ordered Mg0.5Hg0.5S [R3m], (0001) biaxial strain, ε = -2.4% by r2SCAN => calculated bandgap 1.21 eV
NaCaBi [Pnma] by HSE06 => calculated bandgap 0.81 eV